First-principles data

tetragonal Bi2CuO4 (copper bismuthate) in P4/ncc, at 600 K by r2SCAN meta-GGA -> median MFP of heat-carrying phonons 25 nm, median phonon group velocity (heat-carrying modes) 1.8 km s⁻¹, median lifetime of heat-carrying phonons 13 ps
tetragonal AgBO2 (silver metaborate) in I-42d, at 300 K by r2SCAN meta-GGA -> median MFP of heat-carrying phonons 23 nm, median phonon group velocity (heat-carrying modes) 3.3 km s⁻¹, median lifetime of heat-carrying phonons 12 ps
monoclinic Ba2AlGeP in P21/m, at 300 K by r2SCAN+rVV10 -> median MFP of heat-carrying phonons 24 nm, median phonon group velocity (heat-carrying modes) 1.8 km s⁻¹, median lifetime of heat-carrying phonons 13 ps
rhombohedral BiMg2ScO6 in R3, at 600 K by r2SCAN meta-GGA -> median MFP of heat-carrying phonons 37 nm, median phonon group velocity (heat-carrying modes) 3.6 km s⁻¹, median lifetime of heat-carrying phonons 7.8 ps
Sr4SbPO in I4mm, at 300 K by r2SCAN+rVV10 -> median MFP of heat-carrying phonons 25 nm, median phonon group velocity (heat-carrying modes) 2.5 km s⁻¹, median lifetime of heat-carrying phonons 7.5 ps
Ba2Ca2Sb2O in I4/mmm, at 300 K by r2SCAN+rVV10 -> median MFP of heat-carrying phonons 31 nm, median phonon group velocity (heat-carrying modes) 2.2 km s⁻¹, median lifetime of heat-carrying phonons 14 ps
rhombohedral AuCrF6 in R-3, at 300 K by r2SCAN+U -> median MFP of heat-carrying phonons 47 nm, median phonon group velocity (heat-carrying modes) 3.1 km s⁻¹, median lifetime of heat-carrying phonons 15 ps
tetragonal spinel zinc germanate, at 300 K by r2SCAN meta-GGA -> median MFP of heat-carrying phonons 150 nm, median phonon group velocity (heat-carrying modes) 3.7 km s⁻¹, median lifetime of heat-carrying phonons 32 ps
orthorhombic LaSb3O9 in Cmcm, at 300 K by r2SCAN meta-GGA -> median MFP of heat-carrying phonons 39 nm, median phonon group velocity (heat-carrying modes) 2.8 km s⁻¹, median lifetime of heat-carrying phonons 12 ps
K5ScO4 in Pmmn, at 300 K by r2SCAN meta-GGA -> median MFP of heat-carrying phonons 14 nm, median phonon group velocity (heat-carrying modes) 2.4 km s⁻¹, median lifetime of heat-carrying phonons 4.9 ps
triclinic BaFe2(P2O7)2 in P-1, at 300 K by r2SCAN+U -> median MFP of heat-carrying phonons 16 nm, median phonon group velocity (heat-carrying modes) 2.7 km s⁻¹, median lifetime of heat-carrying phonons 6.3 ps
Ba3Cu3Sc4O12 in I4/mcm, at 600 K by r2SCAN meta-GGA -> median MFP of heat-carrying phonons 11 nm, median phonon group velocity (heat-carrying modes) 2.6 km s⁻¹, median lifetime of heat-carrying phonons 4.4 ps
tetragonal MgAl2Te4 in I-42m, at 300 K by r2SCAN+rVV10 -> median MFP of heat-carrying phonons 50 nm, median phonon group velocity (heat-carrying modes) 1.7 km s⁻¹, median lifetime of heat-carrying phonons 25 ps
pyrochlore gadolinium stannate, at 600 K by r2SCAN meta-GGA -> median MFP of heat-carrying phonons 25 nm, median phonon group velocity (heat-carrying modes) 3.3 km s⁻¹, median lifetime of heat-carrying phonons 6.0 ps
monoclinic BaCa5Te6 in C2/m, at 300 K by r2SCAN+rVV10 -> median MFP of heat-carrying phonons 51 nm, median phonon group velocity (heat-carrying modes) 1.9 km s⁻¹, median lifetime of heat-carrying phonons 23 ps
AuAlS2 in R-3m, at 300 K by r2SCAN meta-GGA -> median MFP of heat-carrying phonons 62 nm, median phonon group velocity (heat-carrying modes) 3.3 km s⁻¹, median lifetime of heat-carrying phonons 17 ps
orthorhombic V2B3 in Cmcm, at 600 K by r2SCAN meta-GGA -> median MFP of heat-carrying phonons 130 nm, median phonon group velocity (heat-carrying modes) 6.1 km s⁻¹, median lifetime of heat-carrying phonons 20 ps
monoclinic Na4CoTeO6 in P2/c, at 300 K by r2SCAN+U -> median MFP of heat-carrying phonons 30 nm, median phonon group velocity (heat-carrying modes) 3.4 km s⁻¹, median lifetime of heat-carrying phonons 7.6 ps
orthorhombic IrGe in Pnma, at 600 K by r2SCAN meta-GGA -> median MFP of heat-carrying phonons 13 nm, median phonon group velocity (heat-carrying modes) 2.2 km s⁻¹, median lifetime of heat-carrying phonons 5.3 ps
rhombohedral K4Y3SbSe8 in R-3m, at 600 K by r2SCAN+rVV10 -> median MFP of heat-carrying phonons 7.1 nm, median phonon group velocity (heat-carrying modes) 2.0 km s⁻¹, median lifetime of heat-carrying phonons 3.6 ps
ottemannite tin sesquisulfide, at 300 K by r2SCAN+rVV10 -> median MFP of heat-carrying phonons 14 nm, median phonon group velocity (heat-carrying modes) 1.8 km s⁻¹, median lifetime of heat-carrying phonons 8.8 ps
2H-WS2 in P63/mmc, at 600 K by r2SCAN+rVV10 -> median MFP of heat-carrying phonons 170 nm, median phonon group velocity (heat-carrying modes) 2.9 km s⁻¹, median lifetime of heat-carrying phonons 33 ps
CdGaSbS in R3m, at 600 K by r2SCAN+rVV10 -> median MFP of heat-carrying phonons 59 nm, median phonon group velocity (heat-carrying modes) 2.1 km s⁻¹, median lifetime of heat-carrying phonons 26 ps
monoclinic BaBi2Mo4O16 in C2/c, at 300 K by r2SCAN meta-GGA -> median MFP of heat-carrying phonons 8.1 nm, median phonon group velocity (heat-carrying modes) 1.8 km s⁻¹, median lifetime of heat-carrying phonons 4.2 ps
orthorhombic WGe2 (tungsten digermanide) in Pnma, at 300 K by r2SCAN meta-GGA -> median MFP of heat-carrying phonons 45 nm, median phonon group velocity (heat-carrying modes) 2.8 km s⁻¹, median lifetime of heat-carrying phonons 17 ps
rhombohedral Ca2YBiO6 in R3, at 300 K by r2SCAN meta-GGA -> median MFP of heat-carrying phonons 69 nm, median phonon group velocity (heat-carrying modes) 3.1 km s⁻¹, median lifetime of heat-carrying phonons 21 ps
orthorhombic CrOCl (chromium(III) oxychloride) in Pmmn, at 600 K by r2SCAN+U+rVV10 -> median MFP of heat-carrying phonons 24 nm, median phonon group velocity (heat-carrying modes) 3.8 km s⁻¹, median lifetime of heat-carrying phonons 6.0 ps
Sr2Ag(PO4)2 in C2/m, at 300 K by r2SCAN meta-GGA -> median MFP of heat-carrying phonons 12 nm, median phonon group velocity (heat-carrying modes) 2.5 km s⁻¹, median lifetime of heat-carrying phonons 4.8 ps
triclinic magnesium pyroborate, at 300 K by r2SCAN meta-GGA -> median MFP of heat-carrying phonons 34 nm, median phonon group velocity (heat-carrying modes) 4.6 km s⁻¹, median lifetime of heat-carrying phonons 6.7 ps
orthorhombic LiCrSnS4 in Imma, at 600 K by r2SCAN meta-GGA -> median MFP of heat-carrying phonons 49 nm, median phonon group velocity (heat-carrying modes) 2.8 km s⁻¹, median lifetime of heat-carrying phonons 16 ps
orthorhombic CsYHgSe3 in Cmcm, at 300 K by r2SCAN+rVV10 -> median MFP of heat-carrying phonons 9.1 nm, median phonon group velocity (heat-carrying modes) 1.5 km s⁻¹, median lifetime of heat-carrying phonons 8.2 ps
NiNb2O6 in Pbcn, at 600 K by r2SCAN+U -> median MFP of heat-carrying phonons 17 nm, median phonon group velocity (heat-carrying modes) 3.2 km s⁻¹, median lifetime of heat-carrying phonons 4.0 ps